First-principles data

With r²SCAN, we obtain for MoWTaTi (F4̄3m, cubic) an energy above the convex hull of 87 meV atom⁻¹, an E_coh per atom of 6.60 eV/atom, a total DOS at the Fermi energy of 1.17 per eV per atom, an unrenormalized Sommerfeld coefficient γ_0 of 11.08 mJ/(mol K²), a D_calc of 12.97 g cm⁻³ and a spin-orbit-corrected formation energy per atom of -0.038 eV/atom. With r²SCAN, we obtain for AuSc₂Y (Cmcm, orthorhombic) an energy above the convex hull of 84 meV atom⁻¹, an E_coh per atom of 4.37 eV/atom, a total DOS at the Fermi energy of 0.85 per eV per atom, an unrenormalized Sommerfeld coefficient γ_0 of 8.04 mJ/(mol K²), a D_calc of 6.33 g cm⁻³ and a spin-orbit-corrected formation energy per atom of -0.499 eV/atom. With r²SCAN, we obtain for Mg₆Y₂Ca (P6/mmm, hexagonal) an energy above the convex hull of 58 meV atom⁻¹, an E_coh per atom of 2.35 eV/atom, a total DOS at the Fermi energy of 0.82 per eV per atom, an unrenormalized Sommerfeld coefficient γ_0 of 17.28 mJ/(mol K²) and a D_calc of 2.47 g cm⁻³. With r2SCAN+U, we obtain for Cu₇SrF₁₂ (Immm, orthorhombic) an energy above the convex hull of 118 meV atom⁻¹, a total DOS at the Fermi energy of 0.36 per eV per atom, an unrenormalized Sommerfeld coefficient γ_0 of 17.2 mJ/(mol K²) and a D_calc of 5.26 g cm⁻³. Calculations on Al₉Cu₂Ba (I4₁/amd, tetragonal) with r²SCAN yield an energy above the convex hull of 64 meV atom⁻¹, an E_coh per atom of 3.67 eV/atom, a total DOS at the Fermi energy of 0.35 per eV per atom, an unrenormalized Sommerfeld coefficient γ_0 of 9.8 mJ/(mol K²) and a D_calc of 4.00 g cm⁻³. With r²SCAN, we obtain for Pd₁₂NbCa₃ (P4/mmm, tetragonal) an energy above the convex hull of 34 meV atom⁻¹, an E_coh per atom of 4.39 eV/atom, a total DOS at the Fermi energy of 0.51 per eV per atom, an unrenormalized Sommerfeld coefficient γ_0 of 19.4 mJ/(mol K²) and a D_calc of 9.31 g cm⁻³. With r2SCAN+U, we obtain for MnCuNaCl₆ (P312, trigonal) an energy above the convex hull of 38 meV atom⁻¹, a total DOS at the Fermi energy of 0.30 per eV per atom, an unrenormalized Sommerfeld coefficient γ_0 of 6.39 mJ/(mol K²) and a D_calc of 2.82 g cm⁻³. Calculations on Zn₂Co₂Cr (I4/mmm, tetragonal) with r²SCAN yield an energy above the convex hull of 133 meV atom⁻¹, an E_coh per atom of 3.11 eV/atom, a total DOS at the Fermi energy of 0.40 per eV per atom, an unrenormalized Sommerfeld coefficient γ_0 of 4.75 mJ/(mol K²) and a D_calc of 8.34 g cm⁻³. With r²SCAN, we obtain for Pd₃Li₄ (I4/mmm, tetragonal) an energy above the convex hull of 21 meV atom⁻¹, an E_coh per atom of 3.02 eV/atom, a total DOS at the Fermi energy of 0.22 per eV per atom, an unrenormalized Sommerfeld coefficient γ_0 of 3.71 mJ/(mol K²) and a D_calc of 6.14 g cm⁻³. With r²SCAN, we obtain for ZnPdNiHf (I4̄m2, tetragonal) an energy above the convex hull of 56 meV atom⁻¹, an E_coh per atom of 4.66 eV/atom, a total DOS at the Fermi energy of 0.34 per eV per atom, an unrenormalized Sommerfeld coefficient γ_0 of 3.24 mJ/(mol K²), a D_calc of 11.54 g cm⁻³ and a spin-orbit-corrected formation energy per atom of -0.519 eV/atom. Calculations on NbCu₆O₈ (F222, orthorhombic) with r2SCAN+U yield an energy above the convex hull of 138 meV atom⁻¹, a total DOS at the Fermi energy of 0.05 per eV per atom, an unrenormalized Sommerfeld coefficient γ_0 of 1.8 mJ/(mol K²) and a D_calc of 5.24 g cm⁻³. Calculations on Cu₃MgSr₂Ge₄ (P4̄m2, tetragonal) with r²SCAN yield an energy above the convex hull of 60 meV atom⁻¹, an E_coh per atom of 3.63 eV/atom, a total DOS at the Fermi energy of 0.39 per eV per atom, an unrenormalized Sommerfeld coefficient γ_0 of 9.2 mJ/(mol K²) and a D_calc of 5.80 g cm⁻³. Calculations on EuSnP₂O₈ (C2/m, monoclinic) with r²SCAN yield an energy above the convex hull of 16 meV atom⁻¹, an E_coh per atom of 5.45 eV/atom, a total DOS at the Fermi energy of 0.10 per eV per atom, an unrenormalized Sommerfeld coefficient γ_0 of 2.8 mJ/(mol K²), a D_calc of 4.79 g cm⁻³ and a spin-orbit-corrected formation energy per atom of -2.538 eV/atom. With r²SCAN, we obtain for AlTi₂Hf (P4/mmm, tetragonal) an energy above the convex hull of 35 meV atom⁻¹, an E_coh per atom of 5.08 eV/atom, a total DOS at the Fermi energy of 0.84 per eV per atom, an unrenormalized Sommerfeld coefficient γ_0 of 7.96 mJ/(mol K²), a D_calc of 6.98 g cm⁻³ and a spin-orbit-corrected formation energy per atom of -0.250 eV/atom. Calculations on GaSc₂Ge (Amm2, orthorhombic) with r²SCAN yield an energy above the convex hull of 1 meV atom⁻¹, an E_coh per atom of 4.52 eV/atom, a total DOS at the Fermi energy of 0.61 per eV per atom, an unrenormalized Sommerfeld coefficient γ_0 of 5.76 mJ/(mol K²) and a D_calc of 4.96 g cm⁻³. Calculations on SnIn₃Se₄ (I4/mmm, tetragonal) with r2SCAN+rVV10 yield an energy above the convex hull of 98 meV atom⁻¹, an E_coh per atom of 3.29 eV/atom, a total DOS at the Fermi energy of 0.42 per eV per atom, an unrenormalized Sommerfeld coefficient γ_0 of 7.84 mJ/(mol K²), a D_calc of 6.39 g cm⁻³ and a spin-orbit-corrected formation energy per atom of -0.507 eV/atom.